trigonal LiAg<sub>3</sub>Lu<sub>4</sub>Te<sub>8</sub> [P-3m1] was studied in DFT (r2SCAN), where its unit cell volume (Z = 1) equals 448.1 Å³.